{"compound": "ZrSnF6", "space_group": "Fm-3m", "system": "119Sn Mössbauer spectrum", "method": "DFT-r2SCAN", "isomer shift against CaSnO3 or SnO2 (Sn) [mm/s]": 4.71, "quadrupole splitting (Sn) [mm/s]": 0.00}
{"compound": "Ti6IrSn2", "space_group": "P-62m", "system": "119Sn Mössbauer parameters", "method": "DFT-r2SCAN", "isomer shift against CaSnO3 or SnO2 (Sn) [mm/s]": 1.72, "quadrupole splitting (Sn) [mm/s]": -1.54, "field gradient Vzz (Sn) [×10²¹ V/m²]": 18.6, "field gradient's asymmetry (Sn)": 0.03}
{"compound": "Sr5Sn2", "space_group": "C2/c", "system": "119Sn Mössbauer spectrum", "method": "DFT-r2SCAN", "isomer shift against CaSnO3 or SnO2 (Sn) [mm/s]": 1.90, "quadrupole splitting (Sn) [mm/s]": -0.39, "field gradient Vzz (Sn) [×10²¹ V/m²]": 4.67, "field gradient's asymmetry (Sn)": 0.26}
{"compound": "ordered CoSn0.5Ge0.5", "space_group": "P21/c", "system": "119Sn Mössbauer parameters", "method": "DFT-r2SCAN", "isomer shift against CaSnO3 or SnO2 (Sn) [mm/s]": 1.77, "quadrupole splitting (Sn) [mm/s]": 0.82, "field gradient Vzz (Sn) [×10²¹ V/m²]": -9.20, "field gradient's asymmetry (Sn)": 0.69}